DFT results

r2SCAN run on HfB₂O₅ (space group P4/nbm) finished: unit cell volume = 160.2 Å³, number of formula units Z = 2
HSE06 run on Re₃Pt₁₂Cu (space group P4/mmm) finished: volume of the conventional unit cell = 236.4 Å³, number of atoms in the cell = 16
PET-OMAD-S (machine-learned potential) run on MgCdSe₂ (space group Cm) finished: unit cell volume = 217.4 Å³, number of formula units Z = 2
rev-vdW-DF2 run on Bi₂TeS₂ (space group P3m1) finished: volume of the unit cell (10 atoms) = 290.2 Å³
vdW-DF2 run on CoTeBr (space group P3m1) finished: volume of the conventional unit cell = 79.42 Å³, number of formula units Z = 1
MACE-MPA-0 (machine-learned potential) run on Al4As3PO16 (space group I-4) finished: unit-cell volume = 826.6 Å³, number of atoms in the cell = 48, volume per atom = 17.22 Å³
PBEsol run on Cd3PbS2Te2 (space group Pm) finished: volume of the unit cell = 238.5 Å³, number of atoms in the cell = 8
HSE06 run on AgHg₂InSe₄ (space group I4̄2m) finished: conventional cell volume (Z = 2) = 461.4 Å³, volume per atom = 28.84 Å³
PBE run on wurtzite GaN (space group P6₃mc) finished: cell volume = 47.06 Å³, number of formula units Z = 2
SevenNet-0 (machine-learned potential) run on Na2Ba3Sr3 (space group R3m) finished: volume of the conventional unit cell (hexagonal axes) = 1287 Å³, number of atoms in the cell = 24
PBEsol run on KLi₂SbSeS₃ (space group Cm) finished: unit cell volume (16 atoms) = 385.5 Å³
r2SCAN run on Heusler HfCo₂Sn finished: cell volume V = 240.8 Å³, number of formula units Z = 4